DFT results

At the PBEsol, on the structure from r²SCAN+rVV10 level, tetragonal TlInTe₂ shows a PBEsol high-frequency dielectric constant of 13.69.
At the PBEsol, on the structure from r²SCAN+rVV10 level, AgSb₂Se₃Cl (P2₁/m, #11) shows a PBEsol high-frequency dielectric constant of 15.64.